compound  symmetry  system  theory  result
Ag2CuAl3  P4/mmm  -  GGA-PBEsol  average DOS within approximately ±0.2 eV of the Fermi level 0.369 states/eV per atom
Mo3Cr3Ge2  No. 155  -  GGA-PBEsol  average DOS within approximately ±0.2 eV of the Fermi level 0.682 states/eV per atom
Al3NiHf2  No. 166  -  LDA  average DOS within approximately ±0.2 eV of the Fermi level 0.909 states/eV per atom
ZnPt2TiLa  No. 119  (100) biaxial strain, ε = +1.5%  GGA-PBEsol  average DOS within approximately ±0.2 eV of the Fermi level 1.021 states/eV per atom; strain energy 1.491 meV atom⁻¹; avg. in-plane stress (+ = tension) 0.992 GPa
ZrTiCN  No. 99  -  HSE12s  average DOS within approximately ±0.2 eV of the Fermi level 0.180 states/eV per atom
Al5Zn3Sr2  No. 115  (110) biaxial strain, ε = +3%  r2SCAN-L  average DOS within approximately ±0.2 eV of the Fermi level 0.374 states/eV per atom; strain energy 11.38 meV atom⁻¹; avg. in-plane stress (+ = tension) 3.126 GPa
Cu3Ti2  No. 129  (001) biaxial strain, ε_∥ = +3.6%, ε_⊥ = 0  HLE17  average DOS within approximately ±0.2 eV of the Fermi level 0.645 states/eV per atom; degree of spin polarisation around E_F 8.93 %; highest spin magnetic moment among all atomic sites 0.969 μB
HfTa2S2Se4  No. 156  at 4 GPa  EV93  average DOS within approximately ±0.2 eV of the Fermi level 0.550 states/eV per atom
Mo3Ni  Pm-3n  on the lattice of Ta3Ni  GGA-PBEsol  average DOS within approximately ±0.2 eV of the Fermi level 1.323 states/eV per atom; highest spin magnetic moment among all atomic sites 0.000 μB
TaMnSr2O6  No. 225  -  WC  average DOS within approximately ±0.2 eV of the Fermi level 0.185 states/eV per atom; degree of spin polarisation around E_F 84.91 %; highest spin magnetic moment among all atomic sites 3.467 μB
CuMoNbZr  No. 216  in the ZrNbMoIr lattice  SCAN  average DOS within approximately ±0.2 eV of the Fermi level 0.833 states/eV per atom; average v_F 3.955 10⁵ m/s
AlCo3Hf2  No. 194  (10-10) surface plane, 8.7 Å slab  GGA-PBEsol  average DOS within approximately ±0.2 eV of the Fermi level 0.945 states/eV per atom; degree of spin polarisation around E_F -5.81 %; highest spin magnetic moment among all atomic sites 0.655 μB
antiperovskite Co3FeN  -  -  LDA  average DOS within approximately ±0.2 eV of the Fermi level 0.864 states/eV per atom; degree of spin polarisation around E_F -63.33 %; highest spin magnetic moment among all atomic sites 2.922 μB; magneto-crystalline anisotropy energy per atom (positive values indicate an easy axis) 0.000 meV atom⁻¹; magnetocrystalline anisotropy constant K (K > 0 for an easy axis) 0.000 MJ/m³; element-resolved orbital moment for the most magnetic element 0.108 μB
FeBaO3  No. 221  -  r²SCAN  average DOS within approximately ±0.2 eV of the Fermi level 0.131 states/eV per atom; degree of spin polarisation around E_F 70.96 %; highest spin magnetic moment among all atomic sites 3.455 μB
CrMo8  No. 139  (001) biaxial strain, ε = -2%  r²SCAN  average DOS within approximately ±0.2 eV of the Fermi level 0.581 states/eV per atom; avg. in-plane stress (+ = tension) -12.15 GPa
Ni3Fe7  No. 12  -  HSE  average DOS within approximately ±0.2 eV of the Fermi level 0.366 states/eV per atom; degree of spin polarisation around E_F -40.56 %; highest spin magnetic moment among all atomic sites 3.176 μB
GaNi5P  No. 123  (100) biaxial strain, ε_∥ = +1.6%, ε_⊥ = 0  LDA  average DOS within approximately ±0.2 eV of the Fermi level 0.182 states/eV per atom; strain energy 8.766 meV atom⁻¹; avg. in-plane stress (+ = tension) 7.729 GPa
Ru2HgP  No. 63  -  r²SCAN  average DOS within approximately ±0.2 eV of the Fermi level 0.734 states/eV per atom
NbNiAs  Pnma  (001) surface, 3.6 Å film  r2SCAN+rVV10  average DOS within approximately ±0.2 eV of the Fermi level 1.014 states/eV per atom
In2Al2PAs3  No. 12  -  LDA (VWN)  average DOS within approximately ±0.2 eV of the Fermi level 0.432 states/eV per atom
Pt2Fe  No. 139  (001) surface plane, 11.3 Å slab  GGA-PBEsol  average DOS within approximately ±0.2 eV of the Fermi level 0.828 states/eV per atom; degree of spin polarisation around E_F -27.84 %; highest spin magnetic moment among all atomic sites 2.993 μB; magneto-crystalline anisotropy energy per atom (positive values indicate an easy axis) 2.475 meV atom⁻¹; MCA energy per film area (positive: easy axis, negative: easy plane) 32.14 mJ/m²; element-resolved orbital moment for the most magnetic element 0.037 μB
Hf2Fe7  C2/m  +3.38% shear strain between [100] and [010]  GGA-PBEsol  average DOS within approximately ±0.2 eV of the Fermi level 0.983 states/eV per atom; degree of spin polarisation around E_F -20.44 %; highest spin magnetic moment among all atomic sites 2.110 μB; strain energy 2.658 meV atom⁻¹; tangential stress 1.972 GPa
MoWSnSe6  No. 8  in the SnWMoS6 lattice  rVV10  average DOS within approximately ±0.2 eV of the Fermi level 0.284 states/eV per atom
TiMoCN  I-4m2  on the lattice of TiNbCN  BLYP  average DOS within approximately ±0.2 eV of the Fermi level 0.640 states/eV per atom